Calculations on CaGaInIr (Cmc2_1) with r²SCAN yield a N(EF) with SOC of 0.50 per eV per atom.